Formula, Space group, Functional, Remark, Highest optical phonon frequency at Γ [cm^-1]
OsMn2Al3, P4/mmm, SevenNet-0 (machine-learned potential), without LO-TO splitting, 306